Sr₂Cu₂CoAlO₇ in Ima2 by r²SCAN+U => unit cell volume 638.6 Å³, number of formula units Z 4
Y2VO5 in C2/c by r²SCAN+U => unit cell volume (64 atoms) 898.6 Å³